First-principles data

When Na2LiBi (P6_3/mmc) is calculated with r2SCAN+rVV10, the volume of the unit cell is 214.7 Å³, the number of formula units Z is 2 and the volume per atom is 26.84 Å³.
We ran r²SCAN on CaSnSb2O8 (Cmmm) and found that its volume of the unit cell (24 atoms) is 299.5 Å³.
When CsAu (cesium auride) (P6_3/mmc) is calculated with GGA-PBE, the volume of the unit cell (Z = 2) is 252.6 Å³.
We ran GGA-PBEsol on Zr5SeO7 (R3m) and found that its volume of the unit cell (hexagonal axes, 39 atoms) is 539.8 Å³.